orthorhombic ZnAuCuPt [Pmmm, No. 47]
functional: DFT-r2SCAN
average Bader charge of Pt: -0.58 e
average Bader charge of Cu: 0.33 e
average Bader charge of Au: -0.42 e
average Bader charge of Zn: 0.66 e

orthorhombic Ir5Ni [Pmmn, No. 59]
functional: DFT-r2SCAN
average Bader charge of Ni: 0.34 e
average Bader charge of Ir: -0.07 e

triclinic C14H17N3S [P-1, No. 2]
functional: r²SCAN+rVV10
average Bader charge of C: 0.17 e
average Bader charge of H: 0.09 e
average Bader charge of N: -1.30 e
average Bader charge of S: -0.05 e

monoclinic LaBaSb2Te6 [P21/c, No. 14]
functional: r²SCAN+rVV10
average Bader charge of Ba: 1.41 e
average Bader charge of La: 1.71 e
average Bader charge of Sb: 0.61 e
average Bader charge of Te: -0.72 e

MnInO3 [P63cm]
functional: r²SCAN+U
average Bader charge of Mn: 1.80 e
average Bader charge of In: 2.00 e
average Bader charge of O: -1.27 e

NaBS4O14 [P21/c]
functional: DFT-r2SCAN
average Bader charge of Na: 0.93 e
average Bader charge of B: 2.45 e
average Bader charge of S: 3.97 e
average Bader charge of O: -1.38 e

triclinic Zr5Hf2Sc5 [P-1, No. 2]
functional: DFT-r2SCAN
average Bader charge of Sc: 1.10 e
average Bader charge of Hf: -1.49 e
average Bader charge of Zr: -0.51 e

Ba2Rh3AgSn4 [P-4m2]
functional: DFT-r2SCAN
average Bader charge of Ba: 1.27 e
average Bader charge of Rh: -0.93 e
average Bader charge of Ag: -0.42 e
average Bader charge of Sn: 0.17 e

CuIn3Sn [C2/m]
functional: DFT-r2SCAN
average Bader charge of Cu: -0.32 e
average Bader charge of In: 0.08 e
average Bader charge of Sn: 0.08 e

rhombohedral C6H38B2MgN18 [R-3, No. 148]
functional: r²SCAN+rVV10
average Bader charge of Mg: 1.75 e
average Bader charge of B: 1.76 e
average Bader charge of C: 1.70 e
average Bader charge of N: -1.32 e
average Bader charge of H: 0.22 e

α-PbO2-type MnF2
functional: r²SCAN+U
average Bader charge of Mn: 1.66 e
average Bader charge of F: -0.83 e

trigonal Y3GeSe2 [P-3m1, No. 164]
functional: DFT-r2SCAN
average Bader charge of Y: 1.74 e
average Bader charge of Ge: -2.11 e
average Bader charge of Se: -1.56 e

tetragonal WTa2O6 [P42/mnm, No. 136]
functional: r²SCAN+U
average Bader charge of Ta: 2.90 e
average Bader charge of W: 1.85 e
average Bader charge of O: -1.28 e

orthorhombic PtRhRuTa [Pmmm, No. 47]
functional: DFT-r2SCAN
average Bader charge of Ta: 1.63 e
average Bader charge of Ru: -0.27 e
average Bader charge of Rh: -0.44 e
average Bader charge of Pt: -0.93 e

Ti2GaC [R-3m]
functional: DFT-r2SCAN
average Bader charge of Ti: 1.52 e
average Bader charge of Ga: -0.98 e
average Bader charge of C: -2.06 e

cubic AlIrV2 [F-43m, No. 216]
functional: DFT-r2SCAN
average Bader charge of V: 0.77 e
average Bader charge of Ir: -3.30 e
average Bader charge of Al: 1.76 e